First-principles data

| Formula | Symmetry | Case | Theory | κ_L ∥ a (within one 100 nm grain) [W/(m·K)] | Lattice thermal conductivity along the b axis within a single 100 nm grain [W/(m·K)] | Phonon thermal conductivity in the c direction inside one 100 nm grain [W/(m·K)] |
|---|---|---|---|---|---|---|
| YBiO3 | C2/c | at 300 K | r²SCAN | 2.1 | 1.7 | 1.8 |
| La₃TaO₇ | P1̄ | 600 K | r²SCAN | 1.7 | 1.6 | 2.4 |
| CaLaCoNbO₆ | Pc | 600 K | r2SCAN+U | 1.7 | 1.5 | 1.6 |
| AgScHfS4 | Imma | at 600 K | r²SCAN | 1.1 | 1.1 | 0.91 |
| EuCl3 | P21/m | at 300 K | r2SCAN+rVV10 | 1.1 | 1.9 | 1.1 |
| Cd₃SeS₂ | Fdd2 | 300 K | r2SCAN+rVV10 | 2.3 | 2.0 | 2.3 |
| CdZn₂Te₃ | Cc | 300 K | r2SCAN+rVV10 | 2.6 | 2.3 | 2.6 |
| Ba₂MnAs₂ | Ibam | 300 K | r2SCAN+rVV10 | 1.2 | 0.97 | 1.9 |